Computed values

Calculations on scrutinyite (PbO₂) with r2SCAN yield a thermal pressure coefficient along the a axis at 300 K of 2.9 MPa/K, a thermal pressure coefficient along the b axis at 300 K of 2.2 MPa/K and a compressive thermal stress along c per unit temperature rise in a fixed cell at 300 K of 2.4 MPa/K.